DFT results

PBEsol run on hexagonal Al3Pt2Sc [P6/mmm], same cell size and shape as YPt2Al3 (remark: without LO-TO splitting) finished: highest optical phonon frequency at Γ = 476 cm⁻¹
r²SCAN run on orthorhombic MnCa2B10 [Pbam] finished: average Bader charge of Ca = 1.51 e, average Bader charge of Mn = 0.74 e, average Bader charge of B = -0.38 e
r2SCAN+rVV10 run on cubic AgCaSrSb [F-43m] finished: VB1–VB2 splitting = 2.00 eV
r2SCANh run on orthorhombic ScCsTe2 [Ama2] finished: theoretical band-gap energy = 2.44 eV
r2SCAN+rVV10 run on orthorhombic CsAs2Se3 [Pnma] finished: conduction-band effective mass = 0.58 mₑ
r²SCAN run on orthorhombic HfInCuTe2S [Cmcm] finished: principal EFG component Vzz at the Cu site = 2.56 ×10²¹ V/m², quadrupole asymmetry parameter for copper = 0.73, magnitude of e²qQ/h at the Cu site = 13.6 MHz, highest Cu NQR frequency = 7.39 MHz, principal EFG component Vzz at the In site = -5.75 ×10²¹ V/m², quadrupole asymmetry parameter for indium = 0.31
r²SCAN run on orthorhombic RhZr2 [Pnma] finished: average interband dielectric loss factor ε″ over the 800–2500 nm band = 37
r2SCAN+rVV10 run on monoclinic Al2Ag2Te3S [C2], at T = 300 K finished: cubic anharmonicity of the forces at classical thermal amplitudes as a percentage of the harmonic term = 22, % of heat-carrying phonon scattering from 4ph processes = 26, 100 × κC/(κP + κC) = 8